At the HSE06+D3 level, rock-salt lead telluride shows a unit cell volume (Z = 4) of 260.9 Å³ and a volume per atom of 32.61 Å³.